Computed values

1. trigonal In3B3N4P2 in P3m1: LDA near-Fermi-level density of states (DOS, window half-width ≈ 0.4 eV) 0.141 states/eV per atom
2. Si(110) covered by MnSi, with interfacial Al: r2SCAN with HSE06 band edges (remark: this method failed its lab check) Schottky barrier height for electrons 0.46 eV, Schottky barrier height for holes 0.66 eV
3. orthorhombic MnFePtNi5 in Amm2, +3% uniaxial strain along [100], other dimensions held: PET-OMat-S (machine-learned potential) strain-induced change in total energy 8.182 meV/atom, uniaxial stress σ (positive in tension) 7.177 GPa
4. hexagonal SrNiAs in P-6m2: r2SCAN imaginary dielectric function ε_2 (interband only) at 3 eV 4.4, imaginary dielectric function ε_2 (interband only) at 5 eV 4.6
5. hexagonal TbAgSn in P63mc: r2SCAN superconducting critical temperature T_c at μ* = 0.10 without 4f magnetic moments 0.00 K, superconducting critical temperature T_c at μ* = 0.16 without 4f magnetic moments 0.00 K
6. rhombohedral Bi in R-3m, +0.8% biaxial strain in the (11-20) plane: r2SCAN lowest ω_opt(Γ) (< 0 if imaginary) 88.49 cm-1
7. TiNb6Rh in Cmmm: r2SCAN 3d-projected electron count per Ti site in the occupied bands 2.8, mean energy of the filled titanium 3d states measured from the Fermi level -1.28 eV, 4d-projected electron count per Nb site in the occupied bands 4.3, mean energy of the filled niobium 4d states measured from the Fermi level -1.89 eV, 4d-projected electron count per Rh site in the occupied bands 8.1, mean energy of the filled rhodium 4d states measured from the Fermi level -3.31 eV
8. SmCrB4 in Pbam: HSE06 (remark: 4f levels left out) calculated bandgap energy 0.00 eV